Calculated properties

Within rVV10, ZrS<sub>2</sub>Br<sub>2</sub> (space group C2/m) is found to have a unit-cell volume (Z = 4) of 532.5 Å³ and a volume per atom of 26.63 Å³.